Computed values

With PET-OMat-S (machine-learned potential), we obtain for Ru6Ta3Ti2W (Imm2) a bulk modulus B of 236 GPa.